HSE run on Sn2PbS2Se (space group No. 36) finished: unit cell volume = 677.3 Å³, number of formula units Z = 4
GGA-PBEsol run on Cu2KRbH4 (space group No. 216) finished: unit cell volume = 444.8 Å³, number of formula units Z = 4
BLYP run on Lu2O (space group No. 164) finished: unit cell volume = 57.85 Å³, number of formula units Z = 1
GGA-PBEsol run on AlGa7Ge4O20 (space group P2) finished: unit cell volume = 392.2 Å³, number of formula units Z = 1, volume per atom = 12.26 Å³
DFT-LDA run on Cd2Al2Ba (space group No. 139) finished: unit cell volume (Z = 2) = 240.2 Å³, volume per atom = 24.02 Å³
r2SCAN+rVV10 run on Au3MnSr2Sb4 (space group No. 115) finished: unit cell volume (10 atoms) = 253.7 Å³
HSE run on Rh2YMgGe2 (space group No. 164) finished: unit cell volume (6 atoms) = 104.1 Å³, volume per atom = 17.35 Å³
PET-OMat-S (machine-learned potential) run on Cu4Ni (space group No. 87) finished: unit cell volume = 115.3 Å³, number of atoms in the cell = 10
r2SCAN+U run on MnPO5H (space group No. 2) finished: unit cell volume = 159.7 Å³, number of atoms in the cell = 16
GGA-PBE run on Co6TaNb (space group No. 187) finished: unit cell volume = 96.13 Å³, number of formula units Z = 1
GGA-PBE run on HfGaN2F (space group No. 187) finished: unit cell volume = 62.18 Å³, number of formula units Z = 1, volume per atom = 12.44 Å³
DFT-LDA run on ordered AlP0.4As0.6 (space group No. 119) finished: unit cell volume (20 atoms) = 428.1 Å³
PBE+D3(BJ) run on AlB5N6 (space group No. 38) finished: unit cell volume (24 atoms) = 235.9 Å³
B3LYP run on Cr2CdSe4 spinel finished: unit cell volume (Z = 8) = 1322 Å³
r²SCAN run on C3N4 (space group No. 176) finished: unit cell volume = 85.96 Å³, number of atoms in the cell = 14
r²SCAN run on GaPtNi2 (space group No. 63) finished: unit cell volume = 199.7 Å³, number of formula units Z = 4
r²SCAN run on Cu2DyLaSi2 (space group No. 164) finished: unit cell volume (Z = 1) = 121.0 Å³, volume per atom = 20.16 Å³
GGA-PBEsol run on Heusler Ni2MnSb (space group No. 225) finished: unit cell volume = 212.7 Å³, number of formula units Z = 4
MEAM (force field) run on Fe3Mn2 (space group No. 69) finished: unit cell volume = 238.9 Å³, number of formula units Z = 4, volume per atom = 11.94 Å³
AM05 run on L10 PtFe (space group P4/mmm) (remark: not the ground state) finished: unit cell volume (2 atoms) = 26.46 Å³
optB88-vdW run on Nb3Ta (space group No. 63) finished: unit cell volume = 288.4 Å³, number of formula units Z = 4, volume per atom = 18.02 Å³
PET-MAD-S 1.6+D3(BJ) (machine-learned potential) run on MgTe (space group No. 160) finished: unit cell volume (hexagonal axes) = 596.4 Å³, number of atoms in the cell = 18, volume per atom = 33.13 Å³
DFT-LDA run on SiSb (space group No. 160) finished: unit cell volume (hexagonal axes, 12 atoms) = 323.3 Å³
GGA-PBE run on Sr4HfN4 (space group P-1) finished: unit cell volume (Z = 2) = 357.1 Å³